orthorhombic Hf3InN (No. 63)
functional: r2SCAN
resistivity–MFP product: 17.2 10⁻¹⁶ Ω m²
ρλ figure of merit along the optimum axis: 9.4 10⁻¹⁶ Ω m²
worst-axis ρλ product: 41.8 10⁻¹⁶ Ω m²
current spin polarization (I_maj − I_min)/(I_maj + I_min): 0.00 %